We ran DFT-r2SCAN on Zr5Nb (Cmmm) and found that its cell volume V is 268.0 Å³ and its number of atoms in the cell is 12.
When BiAu3S3 (bismuth gold sulfide) (No. 161) is calculated with r²SCAN+D4, the cell volume V (hexagonal axes, Z = 6) is 954.2 Å³.
When YRu2Ge2 (I4/mmm) is calculated with DFT (LDA), the cell volume V (10 atoms) is 169.1 Å³.
When MgBeZn4Te6 (magnesium beryllium zinc telluride) (No. 156) is calculated with DFT-PBEsol, the cell volume V is 333.1 Å³ and the number of formula units Z is 1.
We ran DFT-r2SCAN on the Mg-Ag compound MgAg3 (No. 123) and found that its cell volume V (12 atoms) is 209.5 Å³.
When Cs2CdSnO4 (cesium cadmium tin oxide) (No. 82) is calculated with r²SCAN+rVV10, the cell volume V is 330.4 Å³ and the number of atoms in the cell is 16.
We ran DFT-r2SCAN on BaTa2O6 (barium tantalum oxide) (No. 162) and found that its cell volume V is 140.8 Å³ and its number of formula units Z is 1.
We ran DFT-PBE on zinc-blende AlAs (F-43m) and found that its cell volume V is 189.5 Å³ and its number of formula units Z is 4.
When YTaO4 (yttrium tantalum oxide) (No. 12) is calculated with DFT-r2SCAN, the cell volume V is 365.6 Å³, the number of formula units Z is 4 and the volume per atom is 15.23 Å³.
We ran DFT-r2SCAN on Zn15OsO16 (P1) and found that its cell volume V (32 atoms) is 383.4 Å³ and its volume per atom is 11.98 Å³.
We ran DFT-r2SCAN on cristobalite-type BAsO4 and found that its cell volume V (12 atoms) is 137.2 Å³.
We ran DFT-PBEsol on Sr4TeSe3 (No. 123) and found that its cell volume V (8 atoms) is 252.3 Å³.
We ran DFT-r2SCAN on Pd3PtAs2 (palladium platinum arsenide) (No. 36) and found that its cell volume V (Z = 4) is 382.3 Å³.
When LiV3O6 (lithium vanadium oxide) (No. 8) is calculated with DFT-r2SCAN, the cell volume V (20 atoms) is 195.0 Å³.
We ran r²SCAN+D3(BJ) on Yb3LuO4Cl4 (No. 6) and found that its cell volume V (12 atoms) is 216.4 Å³.
We ran DFT-PBE on HfTiO4 (I-4m2) and found that its cell volume V (12 atoms) is 156.8 Å³.
When In3Al3As4P2 (No. 8) is calculated with PET-MAD-S 1.6 (machine-learned potential), the cell volume V is 592.3 Å³, the number of atoms in the cell is 24 and the volume per atom is 24.68 Å³.
When Hf2Zr4Ni3Pt3Ge6 (P-4m2) is calculated with PET-OMat-S (machine-learned potential), the cell volume V is 330.9 Å³ and the number of formula units Z is 1.
We ran CHGNet 0.3.0 (machine-learned potential) on Ti4Ni4In2BiSb (No. 82) and found that its cell volume V (24 atoms) is 429.0 Å³.
We ran DFT-PBE on Li2VTe2 (P-4m2) and found that its cell volume V is 133.6 Å³ and its number of atoms in the cell is 5.
We ran SevenNet-0 (machine-learned potential) on Na2NiO2 (sodium nickel oxide) (No. 166) and found that its cell volume V (hexagonal axes) is 248.8 Å³ and its number of atoms in the cell is 15.
We ran DFT-PBEsol on CoNi3TaGe (cobalt nickel tantalum germanide) (No. 156) and found that its cell volume V is 71.76 Å³ and its number of formula units Z is 1.
When Y3Np2Au2In4 (Pbam) is calculated with DFT-r2SCAN, the cell volume V is 558.1 Å³, the number of atoms in the cell is 22 and the volume per atom is 25.37 Å³.
When the Ca-Li compound CaLi (No. 221) is calculated with PET-MAD-S 1.6 (machine-learned potential), the cell volume V (2 atoms) is 63.24 Å³ and the volume per atom is 31.62 Å³.
We ran HSE06+D3 on Ge6As4SbP (No. 8) and found that its cell volume V is 583.9 Å³ and its number of formula units Z is 2.
We ran r²SCAN+rVV10 on Bi2OF4 (No. 11) and found that its cell volume V is 202.7 Å³ and its number of formula units Z is 2.
When CdZn3Se2Te2 (No. 8) is calculated with Stillinger-Weber (force field), the cell volume V is 428.3 Å³ and the number of atoms in the cell is 16.
When WTi2VS8 (tungsten titanium vanadium sulfide) (No. 35) is calculated with DFT (LDA), the cell volume V is 428.7 Å³ and the number of atoms in the cell is 24.
We ran DFT-PBEsol on HfZrC2 (hafnium zirconium carbide) (No. 59) and found that its cell volume V is 99.94 Å³, its number of formula units Z is 2 and its volume per atom is 12.49 Å³.
When Pd10ZnHg (C2/m) is calculated with DFT-PBEsol, the cell volume V is 355.5 Å³ and the number of atoms in the cell is 24.
When Mg2Co3Ni3C2 (magnesium cobalt nickel carbide) (No. 47) is calculated with DFT (LDA), the cell volume V is 102.6 Å³ and the number of formula units Z is 1.
When the Rh-Co compound RhCo2 (No. 227) is calculated with DFT-r2SCAN, the cell volume V is 291.6 Å³ and the number of atoms in the cell is 24.